First-principles data

PET-OMat-S+D3(BJ) (machine-learned potential) gives Cs2K2Mg4SbAs3 (I4mm) a volume of the conventional unit cell of 713.8 Å³ and a number of formula units Z of 2.

DFT (PBEsol) gives TiMnRuAl (F-43m) a cell volume of 213.1 Å³ and a number of formula units Z of 4.

hybrid DFT (HSE06) predicts that AuAgCs2Cl5F (Fmm2, no. 42) has a volume of the conventional unit cell (40 atoms) of 1219 Å³.

DFT (r2SCAN) gives LuCaC4 (I4_1/amd, no. 141) a unit-cell volume of 333.4 Å³, a number of formula units Z of 4 and a volume per atom of 13.89 Å³.